First-principles data

1. NaOsTeO6 (space group P312): r2SCAN shifted to the HSE06 gap RI at 589 nm (polarization ⊥ c) 2.62, refractive index n_c at 589 nm 1.96
2. InSiS3 (space group C2/m, no. 12): r2SCAN+rVV10 shifted to the HSE06 gap n_b(589 nm) 2.70, index of refraction at 589 nm for light polarized 20° from the c-axis 2.76, refractive index at 589 nm in a direction 21° from the a axis 2.89
3. SrCuScS3 (space group Cmcm): r2SCAN shifted to the HSE06 gap index of refraction along a at a wavelength of 589 nm 2.82, n_b(589 nm) 2.63, refractive index n_c at 589 nm 2.82
4. Ca2MnSe3 (space group Pnma): r2SCAN shifted to the HSE06 gap index of refraction along a at a wavelength of 589 nm 2.55, n_b(589 nm) 2.53, refractive index n_c at 589 nm 2.54
5. KLiRhF5 (space group C2/c): r2SCAN shifted to the HSE06 gap refractive index along a* (λ = 589 nm) 1.55, n_b(589 nm) 1.56, refractive index n_c at 589 nm 1.67
6. Cs2Ga3(As3O10)(AsO4)2 (space group C2/c): r2SCAN shifted to the HSE06 gap index of refraction at 589 nm for light polarized 21° from the c-axis 1.70, n_b(589 nm) 1.70, refractive index at 589 nm in a direction 25° from the a axis 1.73
7. Cu2VO3(PO4) (space group Cm, no. 8): r2SCAN shifted to the HSE06 gap refractive index at 589 nm in a direction 17° from the a axis 1.85, index of refraction at 589 nm for light polarized 39° from the c-axis 2.11, n_b(589 nm) 2.14
8. Rb3KAg2As2 (space group Pm): r2SCAN+rVV10 shifted to the HSE06 gap index of refraction at 589 nm for light polarized 38° from the c-axis 2.65, refractive index at 589 nm in a direction 52° from the a axis 3.29, n_b(589 nm) 3.55
9. Ca2SnGeN4 (space group Pmn2_1, no. 31): r2SCAN shifted to the HSE06 gap index of refraction along a at a wavelength of 589 nm 2.54, n_b(589 nm) 2.34, refractive index n_c at 589 nm 2.37
10. ZnSnF4 (space group P1): r2SCAN shifted to the HSE06 gap refractive index approximately perpendicular to (001) at a wavelength of 589 nm 1.72, refractive index at 589 nm in a direction 8° from the a axis 1.76, real part of the refractive index at 589 nm with the electric field 8° off the b axis 1.84
11. C10H12AgN5O3 (space group C2/c, no. 15): r2SCAN+rVV10 shifted to the HSE06 gap refractive index at 589 nm in a direction 13° from the a axis 1.69, n_b(589 nm) 1.75, index of refraction at 589 nm for light polarized 17° from the c-axis 2.02
12. K3IrCl7 (space group Cm, no. 8): r2SCAN+rVV10 shifted to the HSE06 gap refractive index at 589 nm in a direction 27° from the a axis 1.68, n_b(589 nm) 1.68, index of refraction at 589 nm for light polarized 43° from the c-axis 2.81